Calculated properties

We ran r2SCAN+rVV10 on Tm3S4 in I4/mmm and found that its contrast of the reflectance between polarisations at 1064 nm is 23 points.